Computed values

HfTaVO6 (space group P42nm)
functional: r²SCAN+U and HSE06
frequency ω of the strongest infrared-active mode: 270 cm-1
highest infrared intensity among the vibrational modes: 2512 km/mol
total infrared absorption intensity: 12922 km/mol
maximum polar-mode LO frequency ωLO: 812 cm-1